Calculated properties

Compound & Symmetry & System & Theory & Electronic heat capacity coefficient [mJ/(mol K²)] \\
\hline
VW$_{8}$ & I4/mmm & sheared by +5.4% between the [100] and [001] axes & PBEsol+DMFT & 8.874 \\